Simulation summary

Within optB86b-vdW, tetragonal silver aluminum tin sulfide AgAlSnS4 [#82] is found to have a calculated band gap of 1.6 eV. Within DFT-r2SCAN, orthorhombic Mg2(SeO3)F2 [#62] is found to have a hole mass (along a) of 3.5 m_e, a hole mass (along c) of 4.5 m_e and a hole mass (along b) of 19 m_e. Within LDA against the same mixture relaxed again, hexagonal lanthanum rhodium boride LaRh3B2 [#191] (compare: mixture) is found to have an energy in LDA above the mixture of its competing phases of -8 meV per atom. Within DFT-r2SCAN, tetragonal MoMn2GeN [#123] is found to have a site moments (Mo) of -0.03 μB.